Calculated properties

| Compound | Symmetry | Case | Method | Remark | Result |
|---|---|---|---|---|---|
| monoclinic La2O6S | C2/c | O self-interstitial, at the defect's most favorable μ limit | r2SCAN with HSE06 band edges | - | ΔEf(q = +1) with the Fermi energy at the VBM 1.00 eV; ΔEf(q = 0) with the Fermi energy at the VBM 2.01 eV; ΔEf(q = -1) with the Fermi energy at the VBM 5.24 eV; ΔEf(q = -2) with the Fermi energy at the VBM 8.58 eV |
| orthorhombic Pd3Rb2Se4 | Fddd | Ba at the Rb position | r2SCAN+rVV10 with HSE06 band edges | further charges may be stable | no. of unpaired e⁻ (charge +1) 0.00; no. of unpaired e⁻ (charge 0) 1 |
| orthorhombic Y3O4Br | Cmcm | N at the O position, Wyckoff site 8f, x = 0, y = 0.27, z = 0.09 | r2SCAN with HSE06 band edges | - | emission FWHM at 300 K for electron capture in charge state 0 0.59 eV |
| rhombohedral RhAl3O6 | R3 | - | HSE06 | - | calculated direct band gap 4.44 eV |
| trigonal ScMgCaN2 | P3m1 | - | r²SCAN | - | elastic shear modulus 36 GPa; elastic modulus 92 GPa |
| tetragonal PdMoTa4 | P4/mmm | - | LDA | - | density of states within about 0.2 eV of the Fermi energy 0.925 states/eV per atom |
| ScMoAl | Imma | - | r²SCAN | - | unscreened Drude plasma frequency ħω_p 4.15 eV; minimum Drude plasma frequency over polarization directions 3.64 eV; lowest volume plasmon energy Ep 17.22 eV; Q_LSP (−ε′/ε″) at 633 nm 0.13; solar absorptance of an opaque sample 39 %; visible light transmittance of a 10 nm film 23 % |
| Ti5NiZn4 | P4/mmm | - | r²SCAN | - | CIELAB lightness L* 76; a* value 1; color parameter b* -2; C* (CIELAB color) 2 |
| paralaurionite (PbOHCl) | - | - | r2SCAN+rVV10 | - | effective electron mass in the a direction 0.30 m₀; me*[010] 0.41 m₀; electron effective mass perpendicular to the ab plane 1.5 m₀ |
| orthorhombic NiLuSi2 | Cmcm | - | r²SCAN | - | compression modulus 138 GPa |
| orthorhombic Ag5Mg7La | Imm2 | - | r²SCAN | - | ε1 at 633 nm -15; imaginary part of the dielectric constant at a wavelength of 633 nm 12 |
| Ca3Al2N4 | P21/c | - | r²SCAN | - | energy separation between the two highest valence bands 0.00 eV |
| tetragonal MgNa2SiSe4 | I-42m | using the Na2CdSiSe4 cell parameters | PBEsol+D4 | without LO-TO splitting | top zone-centre optical mode 407 1/cm |
| cubic HfAg3RbSe4 | P-43m | - | r2SCAN+rVV10 | - | electron DOS effective mass 0.29 m₀; effective density of states in the conduction band at 300 K 4e+18 per cm³; energy separation to the next conduction band 1.34 eV; hole eff. mass 0.85 m₀; valence-band density-of-states effective mass 2.1 m₀; valence band effective density of states Nv at 300 K 7.7e+19 per cm³ |
| monoclinic Fe4Bi3LaO12 | Pm | - | r2SCAN+U | - | density 8.11 g/cm³ |
| orthorhombic TaO5As | Cmc21 | - | r²SCAN | - | calculated direct band gap 4.08 eV |
| monoclinic TaRbO3 | - | F at the O position, site multiplicity 4, Wyckoff letter i, coordinates 0.33, 0, 0.91 | r2SCAN with HSE06 band edges | further charges may be stable | (0/+) charge transition level above the VBM 4.38 eV; (0/+) charge transition level below the CBM 0.76 eV |
| orthorhombic RhNdGe | Pnma | - | r²SCAN | - | compression modulus 105 GPa |
| monoclinic CsFeBP2O9H | P21/c | - | HSE06 | - | calculated bandgap 4.17 eV |
| Ba2Rh2In3 | C2/m | (001) surface, ending in half a plane of In over Rh | r²SCAN | - | γ_surf 0.77 J/m² |
| La3Pd2Sn3 | Cmcm | - | r²SCAN | - | La-5d N(EF) per eV per La atom 0.46; La-4f N(EF) per eV per La atom 0.063; Pd-4d N(EF) per eV per Pd atom 0.17; Sn-5s N(EF) per eV per Sn atom 0.016; Sn-5p N(EF) per eV per Sn atom 0.31 |
| monoclinic KBPO4F | Cc | - | r²SCAN | - | ratio of bulk modulus to shear modulus 1.40; speed of sound (longitudinal) 5.50 km s⁻¹; shear wave velocity 3.32 km s⁻¹; average sound speed v_avg 3.67 km s⁻¹; ΘD 467 K; minimum lattice thermal conductivity 1.2 W/(m K) |
| monoclinic Ag2CuO4Se | P21/m | - | r2SCAN+rVV10 | - | calculated direct band gap 0.97 eV |
| tetragonal SnMg2GeP4 | I-4 | (102) slab | r²SCAN | - | γ_surf 0.83 J/m² |